GAM predicts that cubic Al2AgNi (space group Fm-3m) has a cell volume V (Z = 4) of 229.3 Å³ and a volume per atom of 14.33 Å³. r²SCAN+D4 gives orthorhombic SiCH5Br (space group Cmc2_1) a unit cell volume of 492.8 Å³ and a number of formula units Z of 4. optB88-vdW gives CoPS (space group Pmn21) a unit cell volume (6 atoms) of 82.50 Å³. PET-MAD-S 1.6 (machine-learned potential) gives CSi7 (space group R3) a unit-cell volume (hexagonal axes, Z = 3) of 380.1 Å³. r²SCAN+rVV10 gives rhombohedral AlGaSi6As2 (space group R3m) a cell volume V (hexagonal axes) of 632.1 Å³ and a number of formula units Z of 3. r²SCAN predicts that NASICON-type NaZr2As3O12 has a unit cell volume (hexagonal axes) of 1692 Å³ and a number of atoms in the cell of 108. r²SCAN+U predicts that cubic CdY2O4 (space group Fd-3m) has a unit-cell volume of 864.6 Å³ and a number of formula units Z of 8. Tersoff (force field) gives orthorhombic SiGe (space group Pmm2) a unit cell volume of 255.3 Å³ and a number of formula units Z of 6.